First-principles data

YZr3Rh4 [R-3m] by r2SCAN meta-GGA => bulk modulus 119 GPa
K2Se2O7 [C2/c] by r2SCAN meta-GGA => bulk modulus 26 GPa
K2AuBi [Cmcm] by r2SCAN+rVV10 => bulk modulus 19 GPa
GeSi7C8 [P3m1] by r2SCAN meta-GGA => bulk modulus 223 GPa